Simulation summary

According to LDA, spinel Mg2SiO4 has a volume of the unit cell of 513.8 Å³ and a number of formula units Z of 8.

At the AM05 level, SbSe (Fm-3m, No. 225) shows a unit cell volume of 206.2 Å³ and a number of atoms in the cell of 8.

At the r²SCAN level, intermetallic Fe4Ru3Ga (R-3m, No. 166) shows a volume of the conventional unit cell (hexagonal axes, 24 atoms) of 310.8 Å³.

At the r2SCAN+rVV10 level, sodium technetium arsenide (NaTcAs) (P4/nmm, No. 129) shows a unit-cell volume of 113.3 Å³, a number of atoms in the cell of 6 and a volume per atom of 18.89 Å³.

According to SevenNet-0 (machine-learned potential), rubidium rhodium sulfide (RbRhS2) (R-3m, No. 166) has a unit cell volume (hexagonal axes) of 264.3 Å³, a number of atoms in the cell of 12 and a volume per atom of 22.03 Å³.

At the MEAM (force field) level, intermetallic VPt (Pm-3m, No. 221) shows a unit-cell volume of 27.57 Å³ and a number of atoms in the cell of 2.

At the AM05+SOC level, cubic GaN shows a cell volume V of 90.79 Å³ and a number of atoms in the cell of 8.

According to PBEsol, calcium cobalt silicide (CaCoSi) (P4/nmm, No. 129) has a unit cell volume of 108.8 Å³ and a number of formula units Z of 2.